{"formula": "Zr2PtGe (zirconium platinum germanide)", "sg": "P21/m", "xc": "PET-OMat-S (machine-learned potential)", "unit cell volume [Å³]": 156.5, "number of formula units Z": 2}
{"formula": "Ba2MgMoO6", "sg": "Fm-3m", "xc": "r²SCAN", "volume of the unit cell (Z = 4) [Å³]": 530.8}
{"formula": "ordered Hf0.75Zr0.25Se2", "sg": "C2/m", "xc": "r²SCAN", "cell volume V [Å³]": 609.1, "number of atoms in the cell": 24}
{"formula": "Ca7Ag16GaTe16 (calcium silver gallium telluride)", "sg": "P-3m1", "xc": "HSEsol", "unit cell volume [Å³]": 1053, "number of atoms in the cell": 40}
{"formula": "RbICl", "sg": "P-1", "xc": "SevenNet-0 (machine-learned potential)", "conventional cell volume [Å³]": 265.4, "number of formula units Z": 2}
{"formula": "InSnSb", "sg": "P3m1", "xc": "r²SCAN", "conventional cell volume [Å³]": 87.79, "number of formula units Z": 1}
{"formula": "In2GeS5", "sg": "P63/mmc", "xc": "r²SCAN+rVV10", "cell volume [Å³]": 377.6, "number of formula units Z": 2}
{"formula": "4H-SiC", "sg": "P63mc", "xc": "GGA-PBE", "cell volume V [Å³]": 83.96, "number of formula units Z": 4}
{"formula": "PdGaOsAsTe2", "sg": "P21/c", "xc": "r²SCAN+rVV10", "unit cell volume (24 atoms) [Å³]": 488.2}
{"formula": "Ag2NiAlTe4 (silver nickel aluminum telluride)", "sg": "C2", "xc": "GGA-PBEsol", "cell volume [Å³]": 444.9, "number of formula units Z": 2}
{"formula": "Ga2GeTe", "sg": "I-42d", "xc": "r²SCAN", "unit-cell volume (Z = 4) [Å³]": 424.3}
{"formula": "In2TlAl2Sb5 (indium thallium aluminum antimonide)", "sg": "Imm2", "xc": "rMS-RPBEl", "unit cell volume (Z = 2) [Å³]": 674.2}
{"formula": "TiMo2Ir intermetallic", "sg": "F-43m", "xc": "LDA", "unit-cell volume (Z = 4) [Å³]": 234.8}
{"formula": "MgSnO2 (magnesium tin oxide)", "sg": "P4/nmm", "xc": "MACE-MPA-0+D3(BJ) (machine-learned potential)", "cell volume [Å³]": 115.9, "number of formula units Z": 2}
{"formula": "UCuGe (uranium copper germanide)", "sg": "P-6m2", "xc": "GGA-PBEsol", "cell volume [Å³]": 54.79, "number of atoms in the cell": 3, "volume per atom [Å³]": 18.26}
{"formula": "As2O3 (diarsenic trioxide)", "sg": "P-3m1", "xc": "MACE-MPA-0 (machine-learned potential)", "cell volume V (5 atoms) [Å³]": 59.06}
{"formula": "V3Cr intermetallic", "sg": "C2/m", "xc": "r²SCAN", "unit cell volume (Z = 2) [Å³]": 101.7, "volume per atom [Å³]": 12.71}
{"formula": "CdMn2(P2O7)2", "sg": "P-1", "xc": "r²SCAN+U", "volume of the unit cell (21 atoms) [Å³]": 249.1}
{"formula": "Lu5Pd4Pt5ZnSn4", "sg": "I-4", "xc": "r²SCAN", "volume of the unit cell (38 atoms) [Å³]": 721.6}
{"formula": "orthorhombic barium dichloride", "sg": "Pnma", "xc": "GGA-PBEsol", "volume of the conventional unit cell (12 atoms) [Å³]": 341.3, "volume per atom [Å³]": 28.44}
{"formula": "LiCuO2 (lithium copper oxide)", "sg": "R-3m", "xc": "r²SCAN+U", "conventional cell volume (hexagonal axes) [Å³]": 102.6, "number of formula units Z": 3}
{"formula": "GdLu3S6 (gadolinium lutetium sulfide)", "sg": "R3", "xc": "GGA-PBE", "volume of the conventional unit cell (hexagonal axes) [Å³]": 737.4, "number of formula units Z": 3}
{"formula": "LiAg2Cl3 (lithium silver chloride)", "sg": "I4/mmm", "xc": "GGA-PBEsol", "cell volume V (Z = 2) [Å³]": 232.8, "volume per atom [Å³]": 19.40}
{"formula": "Ir9Zn5GaSi3", "sg": "P-6m2", "xc": "r²SCAN", "unit cell volume (18 atoms) [Å³]": 246.2}
{"formula": "Zr3Ru2Zn", "sg": "P4/mmm", "xc": "r²SCAN", "conventional cell volume [Å³]": 105.9, "number of formula units Z": 1, "volume per atom [Å³]": 17.65}
{"formula": "Ga2AlInAsBi3", "sg": "Cm", "xc": "PET-OMat-S (machine-learned potential)", "unit cell volume [Å³]": 519.6, "number of formula units Z": 2}
{"formula": "ordered AlAs0.5Sb0.5", "sg": "R3m", "xc": "PET-MAD-S 1.6 (machine-learned potential)", "cell volume (hexagonal axes, 24 atoms) [Å³]": 627.2}
{"formula": "Na2ZnGe2Se6", "sg": "I4/mcm", "xc": "GGA-PBEsol", "unit cell volume (Z = 4) [Å³]": 1114}
{"formula": "B3 zirconium monocarbide", "xc": "PET-OMAD-S (machine-learned potential)", "unit cell volume [Å³]": 128.5, "number of formula units Z": 4}
{"formula": "wurtzite cadmium(II) sulfide", "xc": "revTPSS", "volume of the conventional unit cell (Z = 2) [Å³]": 102.6}
{"formula": "Cu3In2AlO6 (copper indium aluminum oxide)", "sg": "C2/m", "xc": "MACE-MPA-0 (machine-learned potential)", "volume of the unit cell (24 atoms) [Å³]": 309.8}
{"formula": "GeBiSbS4", "sg": "R3m", "xc": "optB88-vdW", "unit-cell volume (hexagonal axes) [Å³]": 499.0, "number of formula units Z": 3, "volume per atom [Å³]": 23.76}